We ran r2SCAN+rVV10 on Ti2NbC3 [Pnma, #62] and found that its work of adhesion to MgO(001) by r2SCAN+rVV10 is 2.27 J/m².